ZrSn2 (Cmcm) / r2SCAN meta-GGA / volume of the conventional unit cell 278.0 Å³ / number of atoms in the cell 12
NaTl4I5 (Immm) / r2SCAN+rVV10 / volume of the conventional unit cell (20 atoms) 804.4 Å³
HfTi7N8 (P2/m) / PET-OMAD-S (machine-learned potential) / volume of the conventional unit cell (16 atoms) 152.9 Å³
TiTa2Si2 (P4/mbm) / MACE-MPA-0 (machine-learned potential) / volume of the conventional unit cell 152.0 Å³ / number of atoms in the cell 10 / volume per atom 15.20 Å³
Zr8Co2RhCu (C222) / r2SCAN meta-GGA / volume of the conventional unit cell 455.5 Å³ / number of atoms in the cell 24
CoSi2P4 (C2) / r2SCAN meta-GGA / volume of the conventional unit cell 473.2 Å³ / number of formula units Z 4
FeRuP2 (P21/m) / r2SCAN meta-GGA / volume of the conventional unit cell 99.36 Å³ / number of atoms in the cell 8
VFeSb (Cmcm) / r2SCAN meta-GGA / volume of the conventional unit cell 184.4 Å³ / number of formula units Z 4
Co2Ni2As3P (Pmm2) / PET-MAD-S 1.6 (machine-learned potential) / volume of the conventional unit cell 106.4 Å³ / number of formula units Z 1 / volume per atom 13.30 Å³
Cd2HgZnSe4 (P3m1) / PET-MAD-S 1.6+D3(BJ) (machine-learned potential) / volume of the conventional unit cell 216.0 Å³ / number of atoms in the cell 8
pyrophyllite dehydroxylate (Al2Si4O11) / HSE06+D3(BJ) / volume of the conventional unit cell 216.6 Å³ / number of formula units Z 1 / volume per atom 12.74 Å³
PdNi3Ge2Si2 (Pm) / MACE-MPA-0 (machine-learned potential) / volume of the conventional unit cell (8 atoms) 108.4 Å³
KSr2AsI2 (P-6m2) / DFT (PBEsol) / volume of the conventional unit cell (Z = 1) 222.1 Å³ / volume per atom 37.02 Å³
TiNi3-type ThPd3 (P63/mmc) / DFT (PBEsol) / volume of the conventional unit cell 287.4 Å³ / number of atoms in the cell 16
NiTcO3 (P-1) / r2SCAN+U / volume of the conventional unit cell 103.4 Å³ / number of atoms in the cell 10
Al3InP4 (P-43m) / SevenNet-l3i5 (machine-learned potential) / volume of the conventional unit cell 177.2 Å³ / number of atoms in the cell 8 / volume per atom 22.15 Å³